Crystal & Symmetry & Method & Remark & Energy of the lowest plasmon for the best-conducting or the mean polarisation [eV] \\
\hline
HfMoGe & #62 & r²SCAN, for the best-conducting or the mean polarisation & above a zero of ε1 at 1.35 eV that is too damped to count & 20.21 \\
Na2ZnIn3 & Cm & r²SCAN, for the best-conducting or the mean polarisation & above a zero of ε1 at 0.91 eV that is too damped to count & 10.60 \\
ScHf2Ta3C6 & C2/m & r²SCAN, for the best-conducting or the mean polarisation & above a zero of ε1 at 1.60 eV that is too damped to count & 22.19 \\